First-principles data

crystal & symmetry & functional & remark & net magnetic moment μ [Bohr magnetons per atom] \\
\hline
FeAs2O & Pmc21 & r2SCAN+rVV10 & - & 0.00 \\
Mn2CoPo3 & #119 & DFT-r2SCAN & - & 0.00 \\
InPaO3 & #221 & r2SCANh & - & 0.00 \\
Ba2FeCrO5 & #194 & r2SCAN+U & - & 0.00 \\
CrNbRuSe6 & P1 & r2SCAN+rVV10 & the magnetic order is undecided & 0.00 \\
Li6CuF12 & R-3 & DFT-r2SCAN & - & 0.05 \\
Ti3Co2Al3 & #189 & DFT-r2SCAN & - & 0.00 \\
SrAg2SiSe4 & #23 & r2SCAN+rVV10 & - & 0.00 \\